r²SCAN run on Na2UF8 (space group I4/mmm), +1.2% biaxial strain parallel to (001) finished: theoretical min. direct gap = 3.211 eV
HSE06 run on CsIF6 (space group R-3m) finished: theoretical min. direct gap = 5.335 eV
HSE06 run on LaY3Pd4O10 (space group Pm), -2.4% biaxial strain parallel to (001) finished: theoretical min. direct gap = 3.165 eV
HSE06+D3(BJ) run on HfPtSnS6 (space group Cm) finished: theoretical min. direct gap = 2.309 eV
HISS run on MgCdGe (space group F-43m), +2.25% [111] uniaxial strain (remark: doubtful: the gap is so narrow that the bands may be crossed or inverted) finished: theoretical min. direct gap = 0.618 eV
HSE06 run on HfAuGa (space group F-43m), +2% biaxial strain in the (001) plane finished: theoretical min. direct gap = 1.154 eV
revPBE0+SOC run on Pb3Sn2S3Se2 (space group R3m), 1 GPa finished: theoretical min. direct gap = 1.078 eV
SCAN0 run on SrMg2O3 (space group Immm) finished: theoretical min. direct gap = 6.106 eV
WC run on RbLaO2 (space group R-3m) finished: theoretical min. direct gap = 3.376 eV
PBEsol run on Mg3Zn4S7 (space group R3m) finished: theoretical min. direct gap = 2.251 eV
SCAN+rVV10 run on ordered Cd0.8Zn0.2S0.2Te0.8 (space group R3m), (11-20) in-plane biaxial strain of -1.5%, no out-of-plane cell relaxation finished: theoretical min. direct gap = 0.600 eV
PBEsol run on SrCdOTe (space group P63mc) finished: theoretical min. direct gap = 1.152 eV
DD-r²SCANH run on ZnSiN2 (space group I-42d) finished: theoretical min. direct gap = 5.399 eV
HSE06 run on reidite (ZrSiO4) (space group I41/a), at 15 GPa finished: theoretical min. direct gap = 6.263 eV
PBEsol run on MgHg2Te3 (space group Imm2), (010) slab, film thickness 6.9 Å finished: theoretical min. direct gap = 1.281 eV
GW (G0W0 from r²SCAN) run on Zn5SeTe4 (space group I-4) finished: theoretical min. direct gap = 2.371 eV, median ħω of optical transitions = 5.625 eV